DFT results

Ge<sub>7</sub>F<sub>16</sub> [Cc, #9] | r²SCAN+rVV10 and r²SCAN | strongest infrared line wavenumber 443 1/cm | integrated IR intensity (strongest peak) 462 km/mol | ΣI_IR 8960 km/mol | maximum polar-mode LO frequency ω<sub>LO</sub> 640 1/cm
HfKPS<sub>5</sub> [C2/m, #12] | r²SCAN+rVV10 | hole effective mass along [010] 2.0 m_0 | hole effective mass at 10 degrees from the crystallographic c direction 4.6 m_0 | hole effective mass at 10° from the a* axis 8.1 m_0
Bi7O5F11 [C2] | DFT-r2SCAN (remark: signs depend on the cell's orientation) | nonlinear optical coefficient d<sub>22</sub> -0.92 pm/V | nonlinear optical coefficient d<sub>23</sub> 0.74 pm/V | nonlinear optical coefficient d<sub>14</sub> 0.41 pm/V | nonlinear optical coefficient d<sub>16</sub> 0.19 pm/V
C<sub>6</sub>H<sub>7</sub>ClO<sub>3</sub> [Pnma, #62] | r²SCAN+rVV10 | ΔE<sub>hull</sub> 224 meV atom⁻¹ | atomization energy per atom 4.71 eV per atom | ρ 1.60 g/cm³
Sc3Ni2Ru [P4/mmm] | DFT-r2SCAN | unscreened intraband plasma energy 4.60 eV | energy of the lowest plasmon mode 12.64 eV | −ε′/ε″ (633 nm) 0.18 | solar absorptance of an opaque sample 42 % | luminous transmittance of a 10 nm thick film 41 % | spectral extent of optical hyperbolicity 0.00 eV
La4N2S3 [Pnnm], electrons | r²SCAN + SOC | largest ratio of power factor to scattering time at 300 K 5.3 ×10¹⁰ W/(m K² s) | largest ratio of power factor to scattering time at 600 K 15 ×10¹⁰ W/(m K² s) | largest ratio of power factor to scattering time at 900 K 23 ×10¹⁰ W/(m K² s)
Ag<sub>3</sub>MgLi [P2<sub>1</sub>/m, #11] | DFT-r2SCAN (remark: −0.77 eV on another face) | r²SCAN adsorption energy of O -1.654 eV
AlRh<sub>3</sub>Sm<sub>3</sub> [Cmcm, #63] | r²SCAN with the coupling to phonons | r2SCAN Sommerfeld coefficient 11.53 mJ/(mol K²)